First-principles data

Task: estimate the PBEsol, on the structure from B3LYP result for LiSrN (P42/mmc).
Answer: clamped-ion dielectric permittivity within GGA-PBEsol 6.82